Computed values

ZnBeTe2 in Pmn21, Te vacancy, 2a site at (0, 0.86, 0.23) / r²SCAN+rVV10 with HSE06 band edges (remark: further charges may be stable) / zero-phonon line (ZPL) for hole capture at q = -2 1.50 eV / reorganisation energy λ for hole capture by a centre of charge -2 0.42 eV / mean phonon energy Eph for capture of a hole by the -2 charge state 23 meV / classical nonradiative hole-trapping barrier (defect charge -2 before capture) 0.69 eV / luminescence band maximum for radiative capture of a hole by the defect with charge -2 1.08 eV / FWHM at 300 K of the luminescence from hole capture by a centre of charge -2 0.36 eV
Mg2ZnSe2S in Cmc21, Se-site N / r²SCAN with HSE06 band edges (remark: further charges may be stable) / zero-phonon line for electron capture in charge state 0 2.65 eV / lattice relaxation energy for electron capture by the 0 charge state 0.52 eV / average vibrational quantum for electron capture by a centre of charge 0 40 meV / lower-bound Huang-Rhys factor for capture of an electron by the defect with charge 0 13.2 / classical barrier for nonradiative electron capture in the 0 charge state 2.15 eV / emission peak energy for radiative electron capture in charge state 0 2.12 eV
Bi2Al4O9 in Pbam, Mg on Al's site, site 4e at 0 0 0.26 / r²SCAN with HSE06 band edges (remark: further charges may be stable) / zero-phonon line for electron capture in charge state 0 2.94 eV / lattice relaxation energy for electron capture by the 0 charge state 1.13 eV / average vibrational quantum for electron capture by a centre of charge 0 67 meV / lower-bound Huang-Rhys factor for capture of an electron by the defect with charge 0 16.7 / classical barrier for nonradiative electron capture in the 0 charge state 0.73 eV / emission peak energy for radiative electron capture in charge state 0 1.81 eV
CuAlTeS in Cc, Ho on Cu's site / r²SCAN with HSE06 band edges / zero-phonon line for electron capture in charge state +2 1.33 eV / lattice relaxation energy for electron capture by the +2 charge state 0.51 eV / average vibrational quantum for electron capture by a centre of charge +2 24 meV / lower-bound Huang-Rhys factor for capture of an electron by the defect with charge +2 21.1 / classical barrier for nonradiative electron capture in the +2 charge state 0.33 eV / emission peak energy for radiative electron capture in charge state +2 0.82 eV
Zn2SnO4 in P4122, N on O's site, site 8d at 0.26 0.48 0.99 / HSE / zero-phonon line (ZPL) for hole capture at q = -1 1.83 eV / reorganisation energy λ for hole capture by a centre of charge -1 0.94 eV / mean phonon energy Eph for capture of a hole by the -1 charge state 50 meV / lower-bound Huang-Rhys factor for capture of a hole by the defect with charge -1 18.6 / classical nonradiative hole-trapping barrier (defect charge -1 before capture) 0.21 eV / luminescence band maximum for radiative capture of a hole by the defect with charge -1 0.89 eV
lime (CaO), Ca-site Mg / r²SCAN with HSE06 band edges / zero-phonon line for electron capture in charge state +1 4.98 eV / lattice relaxation energy for electron capture by the +1 charge state 0.89 eV / average vibrational quantum for electron capture by a centre of charge +1 51 meV / lower-bound Huang-Rhys factor for capture of an electron by the defect with charge +1 17.4 / classical barrier for nonradiative electron capture in the +1 charge state 4.68 eV / emission peak energy for radiative electron capture in charge state +1 4.09 eV
Bi14O16(SeO4)5 in C2, O-site N, Wyckoff position 4c at (0.19, 0.76, 0.95) / r²SCAN with HSE06 band edges / zero-phonon line for electron capture in charge state 0 2.62 eV / lattice relaxation energy for electron capture by the 0 charge state 0.75 eV / average vibrational quantum for electron capture by a centre of charge 0 59 meV / lower-bound Huang-Rhys factor for capture of an electron by the defect with charge 0 12.7 / classical barrier for nonradiative electron capture in the 0 charge state 1.17 eV / emission peak energy for radiative electron capture in charge state 0 1.87 eV
ZnSnSbAs in Cc, Sb-site O / r²SCAN+rVV10 with HSE06 band edges / zero-phonon line for electron capture in charge state +1 0.27 eV / lattice relaxation energy for electron capture by the +1 charge state 0.24 eV / average vibrational quantum for electron capture by a centre of charge +1 13 meV / lower-bound Huang-Rhys factor for capture of an electron by the defect with charge +1 19.1 / classical barrier for nonradiative electron capture in the +1 charge state 0.00 eV
RbTi2Br9 in P2/c, Ti self-interstitial / r²SCAN+rVV10 with HSE06 band edges (remark: further charges may be stable) / zero-phonon line (ZPL) for hole capture at q = +1 1.47 eV / reorganisation energy λ for hole capture by a centre of charge +1 0.18 eV / mean phonon energy Eph for capture of a hole by the +1 charge state 26 meV / lower-bound Huang-Rhys factor for capture of a hole by the defect with charge +1 6.7 / classical nonradiative hole-trapping barrier (defect charge +1 before capture) 2.36 eV / luminescence band maximum for radiative capture of a hole by the defect with charge +1 1.29 eV
CaAl2Te4 in P4/nbm, antisite Te on the Al sublattice, 2d site at (0.75, 0.25, 0.5) / r²SCAN+rVV10 with HSE06 band edges / zero-phonon line (ZPL) for hole capture at q = 0 0.99 eV / reorganisation energy λ for hole capture by a centre of charge 0 0.42 eV / mean phonon energy Eph for capture of a hole by the 0 charge state 15 meV / lower-bound Huang-Rhys factor for capture of a hole by the defect with charge 0 28.3 / classical nonradiative hole-trapping barrier (defect charge 0 before capture) 0.20 eV / luminescence band maximum for radiative capture of a hole by the defect with charge 0 0.58 eV
antipolar orthorhombic ZrO2, Zr vacancy / r²SCAN with HSE06 band edges (remark: further charges may be stable) / zero-phonon line for electron capture in charge state -1 3.41 eV / lattice relaxation energy for electron capture by the -1 charge state 1.36 eV / average vibrational quantum for electron capture by a centre of charge -1 80 meV / lower-bound Huang-Rhys factor for capture of an electron by the defect with charge -1 17.0 / classical barrier for nonradiative electron capture in the -1 charge state 0.77 eV / emission peak energy for radiative electron capture in charge state -1 2.04 eV
ZnSO4 in Pnma, C on O's site, site 8d at 0.12 0.07 0.33 / r²SCAN with HSE06 band edges (remark: further charges may be stable; By its imaginary polar vibration the perfect crystal would distort at 0 K, and these numbers are for the undistorted form) / zero-phonon line (ZPL) for hole capture at q = 0 3.18 eV / reorganisation energy λ for hole capture by a centre of charge 0 1.36 eV / mean phonon energy Eph for capture of a hole by the 0 charge state 83 meV / classical nonradiative hole-trapping barrier (defect charge 0 before capture) 0.61 eV / luminescence band maximum for radiative capture of a hole by the defect with charge 0 1.82 eV / FWHM at 300 K of the luminescence from hole capture by a centre of charge 0 0.83 eV
Be2Ge2AsP3 in C2, Ge vacancy / r²SCAN with HSE06 band edges (remark: further charges may be stable) / zero-phonon line for electron capture in charge state +1 1.24 eV / lattice relaxation energy for electron capture by the +1 charge state 0.40 eV / average vibrational quantum for electron capture by a centre of charge +1 28 meV / lower-bound Huang-Rhys factor for capture of an electron by the defect with charge +1 14.5 / classical barrier for nonradiative electron capture in the +1 charge state 0.44 eV / emission peak energy for radiative electron capture in charge state +1 0.84 eV
Cs5Nb2S4Cl9 in Immm, Cl vacancy, 8l site at (0, 0.25, 0.13) / r²SCAN+rVV10 with HSE06 band edges / zero-phonon line (ZPL) for hole capture at q = -1 1.40 eV / classical nonradiative hole-trapping barrier (defect charge -1 before capture) 0.05 eV
TeSe in P1, Se-site Cl, 1a site at (0.5, 0.23, 0.68) / r²SCAN+rVV10 with HSE06 band edges (remark: further charges may be stable) / zero-phonon line (ZPL) for hole capture at q = 0 0.64 eV / reorganisation energy λ for hole capture by a centre of charge 0 0.35 eV / mean phonon energy Eph for capture of a hole by the 0 charge state 10 meV / lower-bound Huang-Rhys factor for capture of a hole by the defect with charge 0 35.1 / classical nonradiative hole-trapping barrier (defect charge 0 before capture) 0.06 eV
α-Li3BO3, Li-site Ce, atomic position 4e: 0.01, 0.23, 0.48 / r²SCAN with HSE06 band edges (remark: further charges may be stable) / zero-phonon line (ZPL) for hole capture at q = +1 4.64 eV / reorganisation energy λ for hole capture by a centre of charge +1 1.35 eV / mean phonon energy Eph for capture of a hole by the +1 charge state 94 meV / lower-bound Huang-Rhys factor for capture of a hole by the defect with charge +1 14.4 / classical nonradiative hole-trapping barrier (defect charge +1 before capture) 1.99 eV / luminescence band maximum for radiative capture of a hole by the defect with charge +1 3.28 eV